[HSE06] Au2CuSn3 (space group P6322): computed electronic band gap = 0.00 eV
[r2SCAN] ZnGa2TeO6 (space group C2/c): 44 component of the elastic stiffness tensor in Voigt notation = 59.4 GPa, 55 component of the elastic stiffness tensor in Voigt notation = 50.5 GPa, 66 component of the elastic stiffness tensor in Voigt notation = 39.3 GPa, 15 component of the elastic stiffness tensor in Voigt notation = -3.2 GPa, 25 component of the elastic stiffness tensor in Voigt notation = 17.2 GPa, 35 component of the elastic stiffness tensor in Voigt notation = 11.2 GPa
[r2SCAN+rVV10] TaN (10-10) [P-6m2] grown on LaRh (010) [Cmcm]: work of interfacial separation = 2.13 J/m², minimum distance across the interface d_min = 2.07 Å, work function of TaN minus that of LaRh = 2.60 eV
[r2SCAN] Rb2LiAuH6 (space group I4/mmm), uniaxially strained by +1% along [100], zero transverse strain (remark: doubtful: two programs disagree under PBEsol): electron band mass = 0.97 m_0
[r2SCAN+rVV10] (100) AuCu2NiSn2 surface (space group C2/m), 6.5 Å thick film (remark: doubtful): mean density of states in a window of roughly ±0.2 eV centred on EF = 0.585 states/eV per atom
[r2SCAN+rVV10] amorphous Zr77Al12Ti11 oxide (remark: a learned potential made the glass): mass density ρm = 5.064 g cm⁻³, tensile modulus = 138.513 GPa, ⟨CN_cation⟩ = 6.133, average distance between bonded atoms = 2.084 Å, formation energy = -3.567 eV/atom
[r2SCAN + spin-orbit coupling] Bi2Mo2O7(TeO3)2 (space group P-1): SOC-induced valence-band spin splitting = 0.00 meV, coefficient α of the SOC-induced valence-band spin splitting = 0.00 eV Å, spin-orbit-induced spin splitting in the conduction band = 0.00 meV, spin-splitting coefficient α for conduction electrons = 0.00 eV Å
[r2SCAN+D4] Sb2Te2S (space group R-3m): compression modulus = 29 GPa
[rev-vdW-DF2] Cs2AgF4 (space group Cmce): cell length a = 14.395 Å, b = 6.416 Å, cell parameter along the c axis = 6.415 Å
[r2SCAN] KBe2ScF8 (space group C2/m): E_above_hull = 27 meV/atom, cohesive energy (E_coh) = 5.31 eV/atom, mass per unit volume = 2.45 g cm⁻³
[r2SCAN] glassy SnInZnGaOx (Sn:In:Zn:Ga = 43:28:17:12) (remark: a learned potential made the glass): zero-frequency dielectric constant = 15.542
[r2SCAN+rVV10] C6H6ClN3 (space group P21/c): energy spacing of the two uppermost valence bands = 0.00 eV
[r2SCAN+rVV10 with HSE06 band edges] CuAlO2 (01-12) [R-3m] on a GaAs (110) [F-43m] substrate: VBO (CuAlO2 − GaAs) = -0.952 eV, CBO (CuAlO2 − GaAs) = 1.24 eV
[r2SCAN] Ag2B2SSe3 (space group P1), 50% unlike-species pairs, P1 ordering (remark: doubtful): hole effective mass (harmonic mean over directions) = 0.433 m_0
[r2SCAN with HSE06 band edges] Al11O15N (space group P1), nitrogen-on-aluminum antisite defect, on the 1a site, fractional coordinates 0.52, 0.24, 0.86 (remark: further charges may be stable): number of unpaired spins in charge state +1 = 1, number of unpaired spins in charge state 0 = 0.00, number of unpaired spins in charge state -1 = 1, number of unpaired spins in charge state -2 = 2, number of unpaired spins in charge state -3 = 1
[r2SCAN] tetragonal spinel Cu2GeO4: average linear coefficient of thermal expansion (CTE) at 100 K = 5.0 10⁻⁶/K, average linear coefficient of thermal expansion (CTE) at 200 K = 7.4 10⁻⁶/K, average linear coefficient of thermal expansion (CTE) at 300 K = 8.4 10⁻⁶/K, average linear coefficient of thermal expansion (CTE) at 400 K = 8.8 10⁻⁶/K, average linear coefficient of thermal expansion (CTE) at 500 K = 9.0 10⁻⁶/K, average linear coefficient of thermal expansion (CTE) at 700 K = 9.2 10⁻⁶/K
[r2SCAN] copper dialuminide (space group I4/mmm): shortest Cu–Al distance = 2.61 Å
[r2SCAN] beta-BBO (BBO): max. EO coefficient rij = 2.98 pm/V, maximum electro-optic figure of merit n³r = 14.1 pm/V, highest n³r normalized by the relative permittivity in the field direction = 1.95 pm/V
[PBEsol] Ti4Ni4In2BiSb (space group I-4), ε_biax = -1% in the (001) plane (remark: without LO-TO splitting): highest Γ-point phonon frequency = 273 1/cm
[r2SCAN] Cu2ZnMnS4 (space group I-42m): net spin moment = 0.38 Bohr magnetons per atom
[SevenNet-l3i5+D3(BJ) (machine-learned potential)] Y2ZnSnO6 (space group C2/m): Hill-averaged shear modulus GH = 31.37 GPa, Young's modulus (Voigt–Reuss–Hill average) = 87.19 GPa, Poisson's ratio (Voigt–Reuss–Hill average) = 0.390, aggregate compressional wave velocity VP = 5.368 km s⁻¹, S-wave velocity of the polycrystalline material = 2.281 km s⁻¹, Debye temperature from elastic wave velocities = 329.8 K
[r2SCAN+U] (10-14) Ba2NiTeO6 surface (space group R-3m), half a plane of Ba termination above O: surface energy σ = 1.11 J/m²
[r2SCAN] Sc3Ir3Ge2Si (space group P31m), neutral Ir vacancy, 27-atom cell, from the pure elements: ΔEf = 2.77 eV
[r2SCAN] Ag2As3 (space group C2/m): 11 component of the elastic stiffness tensor in Voigt notation = 117 GPa, 12 component of the elastic stiffness tensor in Voigt notation = 38.3 GPa, 13 component of the elastic stiffness tensor in Voigt notation = 44.3 GPa, 22 component of the elastic stiffness tensor in Voigt notation = 106 GPa, 23 component of the elastic stiffness tensor in Voigt notation = 53.8 GPa, 33 component of the elastic stiffness tensor in Voigt notation = 69.7 GPa
[r2SCAN+U] Na2FeReO6 (space group R-3): hole eff. mass (ab plane) = 4.3 m_0, effective mass of holes in the c direction = 2.2 m_0
[r2SCAN+rVV10] glassy TaMgAlOx (Ta:Mg:Al = 74:19:7) (remark: a learned potential made the glass): electronic dielectric constant εel = 4.01, zero-frequency dielectric constant = 17.8
[GW (G0W0@r2SCAN)] CaGe(PO4)2 (space group C2/c): computed minimum vertical gap between the valence and conduction bands = 8.17 eV, Z_VBM = 0.81, quasiparticle weight at the conduction band minimum = 0.85, computed band gap with SOC = 7.94 eV, computed spin-orbit-corrected direct band-gap energy = 8.18 eV
[r2SCAN] KNpN2 (space group C2/m), absolute temperature 300 K: lattice thermal conductivity κL in the a direction = 14 W m⁻¹ K⁻¹, κL along b = 9.2 W m⁻¹ K⁻¹, LTC along the c-axis = 4.4 W m⁻¹ K⁻¹
[HSE06] Tl5MnCl8 (space group Cmmm): size of the largest magnetic moment inside any manganese atomic sphere = 3.75 μ_B
[r2SCAN] TaNb12Al3 (space group Pmmm), (011) surface: surface energy σ = 2.37 J/m²
[r2SCAN] melt-quenched amorphous Fe–Ta–B (65 at.% Fe, 10 at.% Ta and 25 at.% B) (remark: a learned potential made the glass; this method failed its lab check): lattice thermal conductivity at 300 K = 0.69 W m⁻¹ K⁻¹
[r2SCAN] Na2Lu(CO3)2F (space group C2/c): occupation n_5d per Lu atom = 1.1, mean energy of the filled lutetium 5d states measured from the valence band edge = -4.09 eV, occupation n_4f per Lu atom = 14, mean energy of the filled lutetium 4f states measured from the valence band edge = -2.11 eV, occupation n_2p per C atom = 1.4, mean energy of the filled carbon 2p states measured from the valence band edge = -5.92 eV